| Compound | Symmetry | Method | Result |
|---|---|---|---|
| NbAgZn2 | P4/mmm | r2SCAN meta-GGA | hyperbolic window width 0.00 eV; average interband contribution to Im(ε) in the 800–2500 nm range 28 |
| Sr₂Ag₂SeSF₂ | P4mm | r2SCAN meta-GGA | conduction-band density-of-states effective mass 0.35 m₀; effective density of states in the conduction band at 300 K 5.2e+18 cm⁻³; spacing of the two lowest CBs 2.15 eV; hole eff. mass 1.1 m₀; valence-band density-of-states effective mass 3.8 m₀; valence band effective density of states Nv at 300 K 1.8e+20 cm⁻³ |